Calculated properties

| crystal | symmetry | theory | result |
|---|---|---|---|
| Na2WTcO6 | R3 | r2SCAN+rVV10 | max. atomic moment 1.66 Bohr magnetons; magnetic polarization J 0.00 T; energy by which FM order is favored over the best competing order -3 meV per magnetic atom |
| TiCrH4 | R-3m | DFT-r2SCAN | max. atomic moment 2.48 Bohr magnetons; magnetic polarization J 0.00 T; absolute value of the spin polarization at E_F 0.0 %; energy by which FM order is favored over the best competing order -56 meV per magnetic atom |